Calculated properties

Pd4AuIn3 (P4/mmm) was studied in DFT-r2SCAN, where its energy above the hull (EAH) equals 16 meV per atom, its atomization energy per atom equals 3.89 eV/atom, its N(E_F) equals 0.35 per eV per atom, its unrenormalized Sommerfeld coefficient γ_0 equals 6.64 mJ/(mol K²), its mass per unit volume equals 11.78 g/cc and its energy of formation including the spin-orbit interaction equals -0.508 eV/atom.

GaGeSe (R-3m) was studied in r2SCAN+rVV10, harmonic, where its r2SCAN ratio of the top to the bottom of the first phonon gap (1 if gapless) equals 1.07, its zero-point energy (r2SCAN) equals 32.0 meV per atom and its S_vib(298 K, r2SCAN) equals 103.5 J/(mol K).